Calculated properties

Compound	Space group	System	Method	Remark	Result
Sn5GeSi4	Imm2	-	r²SCAN	-	direction-averaged hole mass m_h (harmonic mean) 0.091 m_0
LaInAlSn	Pmmm	-	PET-OMAD-S (machine-learned potential)	-	lowest q = 0 optical phonon frequency ν_opt (minus sign if imaginary) 72.33 cm-1
La4COS2	P2/m	-	r²SCAN	-	electronic DOS at the Fermi energy 0.39 per eV per atom
In2Te3	I41md	interstitial indium, at the allowed chemical potentials that minimize its formation energy	r²SCAN+rVV10 with HSE06 band edges	further charges may be stable	formation energy at the VBM for charge state +3 0.45 eV; formation energy at the VBM for charge state +2 0.32 eV; formation energy at the VBM for charge state +1 0.31 eV; formation energy at the VBM for charge state 0 2.16 eV
LaMoO4(11-1) surface	C2/c	half a plane of O termination above Mo, O, O, La, O, O, La, O, O, Mo, 2 O and Mo	r²SCAN+U	-	scalar surface stress ½ Tr f (positive if tensile) -1.2 N/m
Gd2MoO6	I41/acd	600 K	r²SCAN	-	κ_L 1.8 W/(m K); monoisotopic lattice thermal conductivity 1.8 W/(m K); lattice thermal conductivity at a grain size of 100 nm 1.7 W/(m K); phonon thermal diffusivity 0.63 mm²/s; isochoric heat capacity per unit volume 2.87 MJ/(m³ K); heat-capacity-weighted anharmonic phonon linewidth as a percentage of frequency 7.3
Cr3GeC(130) surface	Cmcm	-	r²SCAN	-	electron work function 4.62 eV
SrNi2Ge2	I4/mmm	-	PBEsol	-	volume 17.3 Å³ per atom